When Ti3SbN (Cmcm) is calculated with PBEsol+DMFT at 600 K with a fixed double counting, paramagnetic, the paramagnetic DMFT band gap is 0.0 eV, the DMFT mass enhancement is 1.2, the Sommerfeld coefficient γ per formula unit from DMFT is 12.6 mJ/(mol K²), the largest instantaneous local magnetic moment along one axis from DMFT is 1.62 Bohr magnetons and the largest persistent on-site moment along one axis in the paramagnetic DMFT solution is 0.2 Bohr magnetons.
When potassium fluoride (Fm-3m) (+1.5% equibiaxial strain in (001)) is calculated with PBE0@PBE, the calculated E_g^dir is 9.048 eV. When unstrained KF (Fm-3m) is measured, the band gap is 10.5 eV.
We ran r2SCAN on LiEu2Pt3 (R-3m) and found that its V/N is 18.9 Å3/atom.
We ran HSE06 on strontium metavanadate (C2/m) and found that its calculated E_gap is 4.25 eV.
When a freestanding sheet of CdCl2-type nickel dichloride (3-layer-thick film) is calculated with LDA, the cleavage energy is 0.15 J m-2.
When the point defect Sb_Bi in CsBi2 (Fd-3m) (25% Sb substitution) is calculated with WC (remark: doubtful), the electronic density of states near the Fermi level (within about 0.4 eV) is 0.586 states/eV per atom.
When a freestanding sheet of Sn2SeS3 is calculated with PBE, the calculated E_gap is 1.23 eV.
We ran r2SCAN on MnGaSi (P4/nmm) and found that its magnetic moment is 0.75 μB/atom.
When Rh2AgH2 (I4/mmm) is calculated with r2SCAN, the formation energy from the elements is 0.08 eV per atom.
We ran PBE+D3 on zincblende aluminium phosphide (F-43m) and found that its calculated E_gap is 1.63 eV. Experimentally, it has a band gap of 2.43 eV (zincblende, 300 K, indirect).
When NaNCO (R3m) (+0.75% biaxial strain in the (0001) plane) is calculated with PBEsol, the lowest optical phonon frequency at Γ (imaginary shown as negative) is 116.5 cm-1.
When a sheet of NiAsS3 (on the lattice of NiPS3) is calculated with revPBE (remark: doubtful), the ionization potential is 5.09 eV.